First-principles data

2H-vanadium(IV) selenide / r2SCAN+rVV10 / volume 20.5 Å³ per atom